First-principles data

- Cd4SSe3 (space group R3m, #160): DFT (PBEsol) unit cell volume (hexagonal axes) 653.6 Å³, number of formula units Z 3
- SnGeTe4 (space group Cmmm, #65): MACE-MPA-0 (machine-learned potential) (remark: doubtful: it relaxed to a cell whose proportions differ from the given one's by over 8%) unit cell volume 402.1 Å³, number of formula units Z 2
- Ba4Sb2Te (space group I-42d, #122): r2SCANh unit cell volume (Z = 4) 1164 Å³
- CaScTe2 (space group R-3m, #166): r2SCAN+rVV10 unit cell volume (hexagonal axes, 12 atoms) 336.6 Å³, volume per atom 28.05 Å³
- K3Li2I5 (space group Imm2): DFT (PBEsol) unit cell volume 767.0 Å³, number of formula units Z 2, volume per atom 38.35 Å³
- Zr6GeP2 (space group P-62m): r2SCAN+SOC unit cell volume 173.3 Å³, number of atoms in the cell 9
- RbCr2OSe2 (space group P4/mmm): r2SCAN+rVV10 unit cell volume 119.9 Å³, number of formula units Z 1
- Cd4S3Se (space group I4/mmm): vdW-DF-C09 unit cell volume (16 atoms) 326.3 Å³